Computed values

* L12 TaRh3 (space group Pm-3m), Al substituting for Rh, 3.7% Al: optB88-vdW density of states within about 0.4 eV of the Fermi level 0.560 states/eV per atom
* Cu6Mg4PdPt (space group R-3m, No. 166): PBEsol density of states within about 0.4 eV of the Fermi level 0.322 states/eV per atom